Calculated properties

formula; functional; remark; S_vib at T = 300 K [k_B per atom]; ZPVE [meV/atom]
cobalt-titanium-boron metallic glass (77 at.% Co, 10 at.% Ti and 13 at.% B); DFT (r2SCAN); a learned potential made the glass; 3.27; 43.7